r²SCAN+rVV10 predicts that tantalum nitride (10-10) [P-6m2]/monoclinic strontium dialuminate (100) has a shortest film–substrate distance of 1.93 angstrom and an interface dipole of 4.33 eV.
r²SCAN with HSE06 band edges gives Ag<sub>In</sub> in silver indium tungstate in No. 13 (remark: further charges may be stable) a zero-phonon line energy E<sub>ZPL</sub> for capture of an electron by the defect with charge -1 of 2.27 eV, a Franck-Condon shift d<sub>FC</sub> for capture of an electron by a center of charge -1 of 0.56 eV, a mean phonon energy E<sub>ph</sub> for capture of an electron by the -1 charge state of 65 meV, a Huang–Rhys factor S (lower bound, electron capture, q = -1) of 8.6, a classical electron capture barrier ΔE<sub>b</sub> (initial charge -1) of 1.30 eV and a luminescence band maximum for radiative capture of an electron by the defect with charge -1 of 1.71 eV.
r²SCAN+U gives Ag3UBr2F6 in C2/m, #12 a U spin moment magnitude (with SOC) of 0.82 Bohr magnetons and a net μ<sub>spin</sub> (SOC) of 0.94 μB per formula unit.
LDA gives a sheet of ZrSnS2Se2 in C2/m (1 layer) a cleavage energy E<sub>cl</sub> of 0.25 J/m².
r2SCAN gives CsCoRu<sub>2</sub>O<sub>8</sub> in No. 148 a Curie temperature T<sub>C</sub> of 408 K, a mean-field ordering temperature of 765 K, a paramagnetic Curie temperature θ<sub>p</sub> of 765 K and a magnon energy bandwidth of 239 meV.
PBEsol gives CuHg<sub>2</sub>GaS<sub>4</sub> in No. 40 a mean atomic volume of 21.5 Å³ per atom.
r2SCAN gives Ca2Ag5Zn5 in Pmmm an absorption cross section per particle volume (C<sub>abs</sub>/V) for a small sphere immersed in water, 400 to 700 nm of 32 μm²/μm³ and an absorption cross section per particle volume (C<sub>abs</sub>/V) for a small sphere immersed in water, 700 to 1350 nm of 2.5 μm²/μm³.
r2SCAN predicts that BaCaTi2N4 in P4mm (remark: without LO-TO splitting) has a highest optical phonon frequency at Γ of 816 1/cm.
PET-OMat-S (machine-learned potential) predicts that ScFeMo<sub>4</sub> in No. 12 has a heat of formation of 0.16 eV/atom.
SevenNet-0 (machine-learned potential) gives a neutral Al vacancy (site 2 of 2) in Ga6Al2NP7 in Cm (48-atom cell, from the pure elements) an E<sub>f</sub> of 3.36 eV.
r2SCAN gives a-Ge<sub>0.31</sub>Si<sub>0.28</sub>Te<sub>0.08</sub>Se<sub>0.33</sub> (remark: a learned potential made the glass) a zero-frequency dielectric constant of 13.8.
r2SCAN gives ScCoIr<sub>2</sub>B<sub>2</sub> in No. 65 an ε<sub>2</sub>^inter(3 eV) of 18 and an ε<sub>2</sub>^inter(5 eV) of 8.1.
r²SCAN+rVV10 gives KLiAl<sub>2</sub>Cl<sub>8</sub> in No. 148 a 3p-projected electron count per K site in the occupied bands of 6.0, a centre of gravity of the occupied K 3p states with respect to the top of the valence band of -11.41 eV, a 3p-projected electron count per Al site in the occupied bands of 1.5, a 3p-projected electron count per Cl site in the occupied bands of 5.5 and a centre of gravity of the occupied Cl 3p states with respect to the top of the valence band of -1.29 eV.
r²SCAN+U predicts that Cs3Rb2PuF9 in P-3m1 has a heat of formation of -3.24 eV/atom.
r²SCAN+U predicts that the (11-20) face of Sr<sub>3</sub>YCoO<sub>6</sub> in No. 167 (top layer 2 Sr, then 2 O) has a surface energy σ of 1.05 J/m².
r²SCAN+rVV10 predicts that β-GaSe in P63/mmc (at 300 K) has an intragrain lattice thermal conductivity along a for a grain size of 100 nm of 12 W/m·K, a b-axis κ<sub>ph</sub> within one 100 nm crystallite of 12 W/m·K and a c-axis κ<sub>ph</sub> within one 100 nm crystallite of 0.78 W/m·K.
r2SCAN gives LaMg<sub>2</sub>Al<sub>2</sub> in No. 139 a smallest aluminum–aluminum separation d<sub>min</sub> of 2.53 angstrom, a NN Mg–Al separation of 2.84 angstrom and a NN La–Al separation of 3.42 angstrom.
r²SCAN+U+rVV10 shifted to the HSE06 gap gives Cs<sub>2</sub>WCl<sub>4</sub>F<sub>2</sub> in No. 12 a RI (long-wavelength limit) of 1.80, an electronic dielectric constant of 3.23, a 589 nm refractive index of 1.84, a birefringence Δn at long wavelengths of 0.127, a birefringence (λ = 589 nm) of 0.153 and a direct absorption onset at α = 1 μm⁻¹ of 3.53 eV.
r2SCAN predicts that Rb<sub>2</sub>TlSbO<sub>4</sub> in No. 82 has an energy separation between the two highest valence bands of 1.14 eV.
rev-vdW-DF2 gives vacancy-ordered double perovskite Rb2SnBr6 in Fm-3m a calculated smallest valence-to-conduction band separation at the same k-point of 0.95 eV.
PBEsol predicts that Ba<sub>5</sub>TaSb<sub>3</sub>O<sub>15</sub> in No. 156 (cell parameters taken from Sr<sub>5</sub>TaSb<sub>3</sub>O<sub>15</sub>) has a calculated E<sub>gap</sub> of 1.36 eV.
r²SCAN+rVV10 predicts that CsH<sub>2</sub>I<sub>3</sub> in No. 2 has a hull distance of 47 meV/atom, a cohesive energy of 2.23 eV/atom, a volumetric mass density of 4.12 g/cm³ and a formation enthalpy with spin-orbit coupling of -0.579 eV/atom.
r²SCAN+rVV10 gives KCa<sub>2</sub>La<sub>5</sub>Eu<sub>4</sub> in No. 164 a modulus of rigidity (G) of 9 GPa and a Young's modulus of elasticity of 23 GPa.
r2SCAN predicts that HfCu in No. 129 has a mean atoms-in-molecules (AIM) charge on Cu of -0.72 e.
Eliashberg theory (on r²SCAN's linear response, with PBEsol's spin-orbit correction) gives Mg<sub>6</sub>Rh<sub>5</sub>Au in No. 65 a linear specific heat coefficient γ<sub>el</sub> (r2SCAN, incl. any SOC correction) of 13.69 mJ/(mol K²), an anisotropic Eliashberg T<sub>c</sub> (r2SCAN, with any spin-orbit correction) of 0.0 K, an electron-phonon coupling strength from r²SCAN with any correction for spin-orbit interaction of 0.16, a superconducting critical temperature T<sub>c</sub> (isotropic Migdal–Eliashberg, r2SCAN, with any spin–orbit coupling correction) of 0.0 K, an electron–phonon coupling constant times mean square phonon energy of 59 meV² and an α²F-weighted log-average phonon energy from r2SCAN, including any correction for SOC of 14.9 meV.
r²SCAN+U gives Cs3Ca2PuO6 in C2/m a heat of formation of -2.58 eV/atom.
r²SCAN+U gives CuVO<sub>3</sub>F in No. 2 a 3d-projected electron count per Cu site in the occupied bands of 9.1, a centre of gravity of the occupied Cu 3d states with respect to the top of the valence band of -3.04 eV, a 3d-projected electron count per V site in the occupied bands of 2.8, a centre of gravity of the occupied V 3d states with respect to the top of the valence band of -3.46 eV, a 2p-projected electron count per O site in the occupied bands of 4.8 and a centre of gravity of the occupied O 2p states with respect to the top of the valence band of -2.62 eV.
MVS gives K2NiF4-type Sr<sub>2</sub>CrO<sub>4</sub> a total magnetic moment per atom of 0.29 μB per atom.
r2SCAN predicts that VRuP<sub>2</sub> in No. 26 has a worst-axis ρ<sub>0λ</sub> of 47.5 ×10⁻¹⁶ Ω m².
PBEsol predicts that Cs<sub>2</sub>BaCl<sub>4</sub> in No. 139 (remark: without LO-TO splitting) has a highest optical phonon frequency at Γ of 228 1/cm.
r²SCAN with HSE06 band edges predicts that N<sub>O</sub> in rhombohedral copper scandium oxide (remark: further charges may be stable) has an emission linewidth at room temperature for electron capture by the 0 charge state of 0.45 eV.
PBEsol predicts that lead dioxide in No. 12 (+2% axial strain in the [010] direction) has a lowest Γ-point phonon frequency excluding acoustic modes (imaginary reported as negative) of 73.29 1/cm.